{"compound": "RbSmTe2", "space_group": "R-3m, #166", "method": "DFT (PBE)", "unit cell volume (hexagonal axes) [Å³]": 471.1, "number of atoms in the cell": 12}
{"compound": "Ir2RuPtSi8", "space_group": "Pmm2, #25", "method": "PET-OMat-S (machine-learned potential)", "conventional cell volume (12 atoms) [Å³]": 188.4}